DFT results

## rhombohedral BaSrHf₂O₆ (space group R3), 2.5 GPa
r²SCAN results
frequency of the lowest Γ-point optical mode (negative values denote imaginary frequencies): 108.5 cm-1
average electronic part of the relative permittivity: 3.758
orientationally averaged refractive index in the long-wavelength limit: 1.939
optical birefringence (extraordinary minus ordinary): -0.078